Computed values

- CuZrGeP (P4/nmm): r²SCAN nearest neighbours (Cu–P) 2.41 Å, nearest neighbours (Ge–Ge) 2.57 Å, nearest neighbours (Zr–P) 2.74 Å
- Ga8Mg (I4/mmm): r²SCAN field gradient Vzz (Mg) 0.10 ×10²¹ V/m², field gradient's asymmetry (Mg) 0.00, quadrupole coupling size (Mg) 0.473 MHz, highest NQR line (Mg) 0.142 MHz